HSEsol run on Co3Pt5 (P4/mmm, tetragonal), (110) facet, 3.8 Å film finished: work function = 5.34 eV